Computed values

Compound	Space group	System	Functional	Remark	Result
molybdenite (MoS2)	No. 194	interstitial Cu atom, in the growth environment that most promotes this defect	r²SCAN+rVV10 with HSE06 band edges	-	formation energy ΔE_f with the Fermi level at the center of the bandgap 0.89 eV
ScSn3	No. 63	-	r2SCAN	-	bulk elastic modulus 65 GPa
Ga4SnSb2Te	I-42m	at 300 K	r²SCAN+rVV10	-	cutoff frequency for 50% of the phonon heat transport 33 cm⁻¹; cutoff frequency for 90% of the phonon heat transport 84 cm⁻¹
SrCu6Ga4	No. 187	-	r2SCAN	-	free-carrier plasma energy without interband screening 5.69 eV; minimum unscreened plasma energy over polarizations 5.06 eV; lowest volume plasmon energy E_p 13.61 eV; LSPR quality factor −ε′/ε″ (λ = 633 nm) 1.1; solar absorptivity of the opaque material 26 %; light transmittance τ_v of a 10 nm layer 33 %
Rb2Pd3S4	No. 69	conduction-band electrons	r²SCAN + SOC	The undoped crystal's own electrons and holes change the coefficient by 10 μV/K or more up to 10¹⁸ per cm³ at 900 K, and the second set's often at heavier doping and lower temperature too. Those values hang on the gap, and on giving electrons and holes the same relaxation time. r2SCAN usually makes a gap too narrow. HSE06 gives these bands a gap of 2.20 eV	thermopower S with 1e+18 carriers/cm³ at 900 K -738 uV/K; thermopower S with 1e+19 carriers/cm³ at 900 K -552 uV/K; thermopower S with 1e+20 carriers/cm³ at 900 K -354 uV/K; thermopower S with 1e+21 carriers/cm³ at 900 K -157 uV/K
Rb5Br4F	No. 79	-	r²SCAN+rVV10	-	m_e* (DOS) 0.40 mₑ; N_C (300 K) 6.3e+18 per cm³; energy difference between the first and second conduction bands 1.71 eV; valence-band hole effective mass 3.7 mₑ; m*_DOS,h 7.0 mₑ; effective density of states at the valence band edge at 300 K 4.7e+20 per cm³
Na2LiBr3	No. 71	-	r²SCAN+rVV10	-	nearest-neighbour bond length d(Li–Br) 2.78 Å; nearest-neighbour bond length d(Na–Br) 2.89 Å
GeAsSe	C2/m	-	r²SCAN+rVV10	-	r.m.s. amplitude of vibration of selenium parallel to the a axis at 298 K 0.115 Å; rms displacement of Se along the b axis at 298 K 0.150 Å; root-mean-square displacement of selenium along the c axis at 298 K 0.108 Å
LaSi	No. 63	-	r2SCAN	-	main component V_zz of the EFG tensor at Si -3.36 ×10²¹ V/m²; Si-site field-gradient asymmetry parameter 0.77
ordered CdTe0.75Se0.25	No. 25	Cd-site Nd, 1b (0, 0.5, 0.04)	HSE06	4f levels left out	transition level ε(0/+) measured from the VBM 1.38 eV; transition level ε(0/+) measured down from the CBM 0.01 eV
TiTa2Nb3N6	No. 156	-	optPBE-vdW	-	formation energy from the elements -1.33 eV/atom
a-Si0.71P0.18Li0.11Ox	-	-	r²SCAN+rVV10	a learned potential made the glass	mass density (ρ) 2.25 g/cc
Na3CePu3S8	No. 166	-	r²SCAN+rVV10	-	saturation magnetisation μ_0M_s 0.47 T
ordered Tl2Se2.5Te0.5	No. 87	-	SevenNet-l3i5 (machine-learned potential)	-	mean atomic volume 29.4 Å3/atom
La2BiNF	No. 119	-	r2SCAN	-	modulus of elasticity in shear 28.1 GPa; Young's modulus E 73.0 GPa; transverse contraction ratio 0.30; calculated density 7.19 g/cc; B 59.7 GPa; universal elastic anisotropy index 0.32
SrRh3Si2	Imma	-	r2SCAN	-	stiffness matrix element C11 313 GPa; stiffness matrix element C12 101 GPa; stiffness matrix element C13 115 GPa; stiffness matrix element C22 264 GPa; stiffness matrix element C23 77.1 GPa; stiffness matrix element C33 264 GPa